First-principles data

ScPtCuSn in F-43m, no. 216; DFT-r2SCAN; bare plasma frequency ωpl: 3.94 eV; RMS Fermi velocity: 5.64 ×10⁵ m/s; interconnect figure of merit ρλ: 18.2 ×10⁻¹⁶ Ω m²
LaMg10Ag2 in Fmmm, no. 69; DFT-r2SCAN; bare plasma frequency ωpl: 3.98 eV; RMS Fermi velocity: 5.40 ×10⁵ m/s; interconnect figure of merit ρλ: 18.4 ×10⁻¹⁶ Ω m²; ωp,min: 3.66 eV; maximum plasma energy ħω_p: 4.54 eV; resistivity–mean free path product along the best axis: 15.8 ×10⁻¹⁶ Ω m²
Y2Pt2Sn in Cmmm, no. 65; DFT-r2SCAN; bare plasma frequency ωpl: 4.70 eV; RMS Fermi velocity: 6.21 ×10⁵ m/s; interconnect figure of merit ρλ: 14.7 ×10⁻¹⁶ Ω m²; ωp,min: 3.77 eV; maximum plasma energy ħω_p: 5.14 eV; resistivity–mean free path product along the best axis: 12.6 ×10⁻¹⁶ Ω m²
Sc2GaS4 in Fd-3m, no. 227; DFT-r2SCAN; bare plasma frequency ωpl: 2.37 eV; RMS Fermi velocity: 4.05 ×10⁵ m/s; interconnect figure of merit ρλ: 37.4 ×10⁻¹⁶ Ω m²